Computed values

| crystal | space group | method | calculated energy gap, corrected for any spin-orbit coupling, minus the depth of the self-trapped hole (STH) state measured from the VBM [eV] |
|---|---|---|---|
| In2(CN2)3 | No. 167 | derived from HSE06, and from the study of self-trapping (r2SCAN+rVV10, with the carrier's self-interaction removed), with any spin-orbit correction | 2.50 |
| Na2Ge2O5 (sodium digermanate) | No. 14 | derived from HSE06, and from the study of self-trapping (r2SCAN, with the carrier's self-interaction removed), with any spin-orbit correction | 2.59 |